Calculated properties

At the r²SCAN level, Sc2RhSi3 [Cm, monoclinic] shows a unit-cell volume (Z = 2) of 192.8 Å³ and a volume per atom of 16.07 Å³.
According to r2SCAN+rVV10, Zn5SeS4 [I-4m2] has a unit-cell volume of 399.8 Å³ and a number of formula units Z of 2.